Computed values

| Crystal | Space group | Theory | Result |
|---|---|---|---|
| W$_2$Nb$_2$SSe$_7$ | P3m1 | r2SCAN+D3(BJ) | conventional cell volume 250.8 Å³; number of formula units Z 1 |
| In2Al2P3Sb | Cm | hybrid DFT (HSE06) | conventional cell volume 397.2 Å³; number of atoms in the cell 16 |
| Cd2SeTe | Pmn21 | SevenNet-0 (machine-learned potential) | conventional cell volume 264.7 Å³; number of formula units Z 2 |
| aluminum titanium carbide AlTi$_2$C | Cmmm | DFT (r2SCAN) | conventional cell volume 112.8 Å³; number of formula units Z 2; volume per atom 14.11 Å³ |
| omeiite (OsAs$_2$) | - | optB86b-vdW | conventional cell volume 102.8 Å³; number of formula units Z 2 |
| FeCo2Al3 | P4/mmm | DFT (r2SCAN) | conventional cell volume 68.20 Å³; number of formula units Z 1 |
| LiCa$_2$SbO | P4/mmm | DFT (r2SCAN) | conventional cell volume 99.44 Å³; number of formula units Z 1 |
| indium gallium telluride InGa$_3$Te$_4$ | P3m1 | PBE+D3(BJ) | conventional cell volume 248.3 Å³; number of formula units Z 1 |